First-principles data

With r²SCAN+rVV10, we obtain for I4/mmm Pt2Si(101) on I4/m Ga2Te5(100) a minimum interfacial distance of 2.53 Å and an interface dipole potential of -0.48 eV.
Calculations on Pm-3m NiAl(110) on P42/mnm GeO2(110) with r²SCAN+rVV10 yield a minimum interfacial distance of 1.84 Å and an interface dipole potential of -1.24 eV.
With r²SCAN+rVV10, we obtain for trigonal nickel ditelluride (0001) grown on tetragonal tin dioxide (110), coincidence cell 3 a minimum interfacial distance of 2.16 Å and an interface dipole potential of -1.25 eV.
Calculations on P-62m Pd2Si(0001) on R-3m Bi2Te2Se(0001) with r²SCAN+rVV10 yield a minimum interfacial distance of 2.72 Å.
Calculations on tetragonal dicobalt boride (110) grown on hexagonal cadmium selenide (10-10) with r²SCAN+rVV10 yield a minimum interfacial distance of 2.34 Å and an interface dipole potential of -0.20 eV.
Calculations on cubic iridium(111) grown on trigonal SrMg2N2(0001) with r²SCAN+rVV10 yield a minimum interfacial distance of 1.93 Å and an interface dipole potential of 2.52 eV.
With r²SCAN+rVV10, we obtain for orthorhombic nickel monosilicide (001) grown on orthorhombic indium phosphate (011) a minimum interfacial distance of 1.68 Å and an interface dipole potential of -2.13 eV.
With r²SCAN+rVV10, we obtain for tetragonal titanium aluminide (110) grown on tetragonal zirconia(001) a minimum interfacial distance of 1.89 Å and an interface dipole potential of 0.0107 eV.